[r²SCAN] orthorhombic LaAuAl (Imm2): free-carrier plasma frequency = 2.98 eV, rms band velocity at the Fermi level = 4.00 ×10⁵ m/s, bulk resistivity × electron mean free path = 24.3 ×10⁻¹⁶ Ω m², ħω_p,min = 2.68 eV, ωp,max = 3.21 eV, figure of merit ρλ along the optimal transport axis = 23.3 ×10⁻¹⁶ Ω m²